Simulation summary

r2SCAN predicts that In₂Au₂Y [Pmmn] has a hyperbolic spectral bandwidth Δ(ħω) of 0.00 eV and an average imaginary part of the interband relative permittivity (800–2500 nm) of 35.
r2SCAN gives Y₆SiSe₅ [C2/m] a hyperbolic spectral bandwidth Δ(ħω) of 0.00 eV and an average imaginary part of the interband relative permittivity (800–2500 nm) of 15.
r2SCAN predicts that PdRh₄Hf₅ [P4/mmm] has a hyperbolic spectral bandwidth Δ(ħω) of 0.00 eV and an average imaginary part of the interband relative permittivity (800–2500 nm) of 30.
r2SCAN gives Ga₅Au₅Ba₂ [Amm2] a hyperbolic spectral bandwidth Δ(ħω) of 0.00 eV and an average imaginary part of the interband relative permittivity (800–2500 nm) of 40.
r2SCAN predicts that RhWNb₄ [P2/m] has a hyperbolic spectral bandwidth Δ(ħω) of 0.00 eV and an average imaginary part of the interband relative permittivity (800–2500 nm) of 72.
r2SCAN gives BiInAu₂ [R3̄m] a hyperbolic spectral bandwidth Δ(ħω) of 0.00 eV and an average imaginary part of the interband relative permittivity (800–2500 nm) of 43.
r²SCAN+rVV10 predicts that FeLaB [P4/nmm] has a hyperbolic spectral bandwidth Δ(ħω) of 0.00 eV and an average imaginary part of the interband relative permittivity (800–2500 nm) of 41.
r2SCAN predicts that Al₈Cu₃Ca₃ [C2/m] has a hyperbolic spectral bandwidth Δ(ħω) of 0.00 eV and an average imaginary part of the interband relative permittivity (800–2500 nm) of 42.
r2SCAN gives Au₃Sr₃Ge₂ [Cmcm] a hyperbolic spectral bandwidth Δ(ħω) of 0.00 eV and an average imaginary part of the interband relative permittivity (800–2500 nm) of 30.
r²SCAN+rVV10 predicts that BiSnInCa [Pmmm] has a hyperbolic spectral bandwidth Δ(ħω) of 0.00 eV and an average imaginary part of the interband relative permittivity (800–2500 nm) of 45.
r2SCAN predicts that AlAgSc₂ [P4/mmm] has a hyperbolic spectral bandwidth Δ(ħω) of 0.00 eV and an average imaginary part of the interband relative permittivity (800–2500 nm) of 27.